| Formula | Space group | System | Functional | Result |
|---|---|---|---|---|
| rhombohedral In2O3 | - | electron transport | r²SCAN+SOC | maximum PF/τ at 300 K 1.8 ×10¹⁰ W/(m K² s); maximum PF/τ at 600 K 4.9 ×10¹⁰ W/(m K² s); maximum PF/τ at 900 K 8.9 ×10¹⁰ W/(m K² s) |
| Ni5CuZn6 | No. 65 | - | DFT (r2SCAN) | resistivity–mean free path product along the worst axis 11.7 ×10⁻¹⁶ Ω m² |
| BaCa2V2O8 | No. 148 | - | DFT (r2SCAN) | rms vibrational amplitude of barium in the c direction at 298 K 0.070 Å; rms displacement of Ba perpendicular to c at 298 K 0.109 Å; rms vibrational amplitude of calcium in the c direction at 298 K 0.100 Å; rms displacement of Ca perpendicular to c at 298 K 0.092 Å; rms vibrational amplitude of vanadium in the c direction at 298 K 0.075 Å; rms displacement of V perpendicular to c at 298 K 0.075 Å |
| Sr4Mg5La | No. 123 | - | DFT (PBEsol) | C33 32.67 GPa; C44 23.66 GPa; Poisson's ratio (Voigt–Reuss–Hill average) 0.239; speed of sound (longitudinal, polycrystalline) 3.812 km s⁻¹; transverse sound velocity v_t of the polycrystalline aggregate 2.233 km s⁻¹; elastic Debye temperature θ_D 227.7 K |
| C4H7BF2N2O2 | No. 14 | - | r²SCAN+rVV10 shifted to the HSE06 gap | n_b(589 nm) 1.49; 589 nm refractive index along an indicatrix axis inclined at 3° to a 1.56; refractive index (589 nm, nearly ⊥ ab plane) 1.92 |
| R-3m PtCoO2(11-20) on Ccce AuSn4(010) | - | - | r²SCAN+rVV10 | ideal work of separation 1.79 J m-2; shortest nearest-neighbor distance across the interface 2.17 Å; contact potential difference 0.49 eV |
| B27 FeB | - | - | DFT (r2SCAN) | stiffness coefficient c11 361 GPa; stiffness coefficient c12 175 GPa; stiffness coefficient c13 124 GPa; stiffness coefficient c22 496 GPa; stiffness coefficient c23 120 GPa; stiffness coefficient c33 459 GPa |
| CdHg3S3Te | No. 31 | - | HISS | conduction-band effective mass 0.09 m_0 |
| La2Ir4AlGe3 | P-4m2 | - | DFT (r2SCAN) | absorptive part of the interband relative permittivity at 3 eV 15; absorptive part of the interband relative permittivity at 5 eV 9.3 |
| SnGe5Si2 | No. 25 | neutral vacant Sn site (VSn), 32-atom cell | hybrid DFT (HSE06) | calculated gap between the highest occupied and lowest unoccupied levels 0.000 eV |
| Sc2TaNbGe2 | No. 115 | - | DFT (r2SCAN) | abs(C_Q) for Ta 442 MHz; frequency of the uppermost Ta NQR line 94.8 MHz; V_zz at the Nb nucleus 1.69 ×10²¹ V/m²; quadrupole asymmetry parameter for niobium 0.00; abs(C_Q) for Nb 13.1 MHz; frequency of the uppermost Nb NQR line 2.18 MHz |
| Hf3CO2 | No. 71 | -2% biaxial strain in the (001) plane | CHGNet 0.3.0 (machine-learned potential) | softest optical mode frequency at q = 0 (negative if unstable) 45.33 cm^-1 |